Simulation summary

1. SmRuSi(001) surface (P4/nmm), top layer Sm, then Si: r²SCAN outer atoms move out from slab middle (Sm) -0.07 Å
2. La3Ga2Sn3 (Cmcm), (110) surface, ending in Sn over La: r²SCAN outer atoms move out from slab middle (Sn) -0.37 Å
3. Ba2BiInSe5(100) surface (Cmc2_1), top layer a half-occupied layer of Ba2BiInSe5, then Ba2BiInSe5: r²SCAN+rVV10 outer atoms move out from slab middle (Ba) -0.17 Å, outer atoms move out from slab middle (Bi) -0.43 Å, outer atoms move out from slab middle (In) -0.41 Å
4. KNaPrNbO5(101) surface (P4/nmm), top layer Na, then 2 O: r²SCAN outer atoms move out from slab middle (Na) -0.20 Å